First-principles data

Compound; Symmetry; Theory; Result
orthorhombic Fe5Ge; Cmmm, orthorhombic; r²SCAN; "imaginary part of the interband dielectric function at 0.5 eV 67; imaginary part of the interband dielectric function at 0.75 eV 52; imaginary part of the interband dielectric function at 1 eV 36; imaginary part of the interband dielectric function at 1.25 eV 26; imaginary part of the interband dielectric function at 1.5 eV 23; imaginary part of the interband dielectric function at 2 eV 17"
TiNb3O6; R-3; r²SCAN+U; atomic volume 13.1 A^3/atom